Computed values

At the HSE06 + SOC level, ordered AgInTe$_{1.5}$S$_{0.5}$ [C2, #5] shows a thermopower of the undoped material at 600 K assuming DOS-proportional scattering of -789 uV/K and a thermopower of the undoped material at 900 K assuming DOS-proportional scattering of -526 uV/K.
At the HSE06 + SOC level, SnSiSe4 [P-42c] shows a thermopower of the undoped material at 900 K assuming DOS-proportional scattering of -631 uV/K.
At the HSE06 + SOC level, platinum indium arsenide (Pt$_5$InAs) [P4/mmm, #123] shows a thermopower of the undoped material at 300 K assuming DOS-proportional scattering of 14 uV/K, a thermopower of the undoped material at 600 K assuming DOS-proportional scattering of 19 uV/K and a thermopower of the undoped material at 900 K assuming DOS-proportional scattering of 18 uV/K.
According to r2SCAN + SOC, Ag$_2$GeS$_2$Se [Cmc2$_1$, #36] (remark: The undoped crystal's own electrons and holes change the coefficient by 10 μV/K or more up to 10¹⁹ per cm³ at 900 K, and the second set's often at heavier doping and lower temperature too. Those values hang on the gap, and on giving electrons and holes the same relaxation time. r2SCAN usually makes a gap too narrow. HSE06 gives these bands a gap of 1.45 eV) has a thermopower of the undoped material at 600 K assuming DOS-proportional scattering of -635 uV/K and a thermopower of the undoped material at 900 K assuming DOS-proportional scattering of -408 uV/K.
According to r2SCAN + SOC, zinc tin oxide (Zn$_2$SnO$_4$) [Cmmm, #65] (remark: The undoped crystal's own electrons and holes change the coefficient by 10 μV/K or more up to 10¹⁸ per cm³ at 900 K, and the second set's often at heavier doping and lower temperature too. Those values hang on the gap, and on giving electrons and holes the same relaxation time. r2SCAN usually makes a gap too narrow. HSE06 gives these bands a gap of 2.49 eV) has a thermopower of the undoped material at 900 K assuming DOS-proportional scattering of -676 uV/K.
At the HSE06 + SOC level, BiSiTe$_3$ [P-31m, #162] shows a thermopower of the undoped material at 300 K assuming DOS-proportional scattering of -468 uV/K, a thermopower of the undoped material at 600 K assuming DOS-proportional scattering of -283 uV/K and a thermopower of the undoped material at 900 K assuming DOS-proportional scattering of -199 uV/K.
According to HSE06 + SOC, bismuth phosphide (BiP$_5$) [P2$_1$/m, #11] has a thermopower of the undoped material at 300 K assuming DOS-proportional scattering of 16 uV/K, a thermopower of the undoped material at 600 K assuming DOS-proportional scattering of 33 uV/K and a thermopower of the undoped material at 900 K assuming DOS-proportional scattering of 48 uV/K.
At the r2SCAN + SOC level, SSb$_2$Te$_2$ [R-3m, #166] (remark: The undoped crystal's own electrons and holes change the coefficient by 10 μV/K or more up to 10¹⁸ per cm³ at 300 K, up to 10¹⁹ at 600 K and up to 10¹⁹ at 900 K, and the second set's often at heavier doping and lower temperature too. Those values hang on the gap, and on giving electrons and holes the same relaxation time. r2SCAN usually makes a gap too narrow. HSE06 gives these bands a gap of 0.15 eV) shows a thermopower of the undoped material at 600 K assuming DOS-proportional scattering of -14 uV/K and a thermopower of the undoped material at 900 K assuming DOS-proportional scattering of -15 uV/K.
At the r2SCAN + SOC level, wurtzite CdTe [P63mc] (remark: The undoped crystal's own electrons and holes change the coefficient by 10 μV/K or more up to 10¹⁸ per cm³ at 900 K, and the second set's often at heavier doping and lower temperature too. Those values hang on the gap, and on giving electrons and holes the same relaxation time. r2SCAN usually makes a gap too narrow. HSE06 gives these bands a gap of 1.32 eV) shows a thermopower of the undoped material at 600 K assuming DOS-proportional scattering of -848 uV/K and a thermopower of the undoped material at 900 K assuming DOS-proportional scattering of -564 uV/K.
According to r2SCAN + SOC, scandium ruthenium phosphide (ScRuP) [P-62m, #189] (remark: The undoped crystal's own electrons and holes change the coefficient by 10 μV/K or more up to 10²¹ per cm³ at 300 K, up to 10²¹ at 600 K and up to 10²¹ at 900 K, and the second set's often at heavier doping and lower temperature too. Those values, of which some even have their sign reversed, hang on the overlap, and on giving electrons and holes the same relaxation time. r2SCAN can close a real gap. HSE06 gives these bands no gap) has a thermopower of the undoped material at 300 K assuming DOS-proportional scattering of 0 uV/K, a thermopower of the undoped material at 600 K assuming DOS-proportional scattering of 1 uV/K and a thermopower of the undoped material at 900 K assuming DOS-proportional scattering of 5 uV/K.
At the r2SCAN + SOC level, AsGePZn [I2$_1$2$_1$2$_1$, #24] (remark: The undoped crystal's own electrons and holes change the coefficient by 10 μV/K or more up to 10¹⁸ per cm³ at 900 K, and the second set's often at heavier doping and lower temperature too. Those values hang on the gap, and on giving electrons and holes the same relaxation time. r2SCAN usually makes a gap too narrow. HSE06 gives these bands a gap of 1.60 eV) shows a thermopower of the undoped material at 600 K assuming DOS-proportional scattering of -234 uV/K and a thermopower of the undoped material at 900 K assuming DOS-proportional scattering of -85 uV/K.
According to HSE06 + SOC, TlAgI2 [I4/mcm] has a thermopower of the undoped material at 900 K assuming DOS-proportional scattering of -651 uV/K.
At the r2SCAN + SOC level, tetragonal BiLaOS$_2$ (remark: The undoped crystal's own electrons and holes change the coefficient by 10 μV/K or more up to 10¹⁸ per cm³ at 600 K and up to 10¹⁹ at 900 K, and the second set's often at heavier doping and lower temperature too. Those values, of which some even have their sign reversed, hang on the gap, and on giving electrons and holes the same relaxation time. r2SCAN usually makes a gap too narrow. HSE06 gives these bands a gap of 0.68 eV) shows a thermopower of the undoped material at 300 K assuming DOS-proportional scattering of -374 uV/K, a thermopower of the undoped material at 600 K assuming DOS-proportional scattering of -238 uV/K and a thermopower of the undoped material at 900 K assuming DOS-proportional scattering of -206 uV/K.
At the HSE06 + SOC level, NiSi3P4 [I-42m] shows a thermopower of the undoped material at 600 K assuming DOS-proportional scattering of 200 uV/K and a thermopower of the undoped material at 900 K assuming DOS-proportional scattering of 32 uV/K.
According to hybrid DFT (HSE06), gallium telluride (Ga$_7$Te$_{10}$) [R32, #155] has a thermopower of the undoped material at 900 K assuming DOS-proportional scattering of -369 uV/K.
According to r2SCAN + SOC, AlSbTeZn [R3m, #160] has a thermopower of the undoped material at 900 K assuming DOS-proportional scattering of -597 uV/K.